DFT results

Compound, Symmetry, Case, Functional, Relative volume change [%]
CaRh2GaSi, I4mm, at 5 GPa, DFT-r2SCAN, -3.901
Cs2PbF6, P-3m1, at 6 GPa, DFT-r2SCAN, -14.28
ordered MgSn0.5Si0.5N2, I-42m, at 4.5 GPa, DFT-HSE06, -2.499
Ta2TiSi2C5, P3m1, at 10 GPa, DFT-r2SCAN, -4.434
Sr3CuAg2As3, R32, at 4 GPa, DFT-r2SCAN, -6.059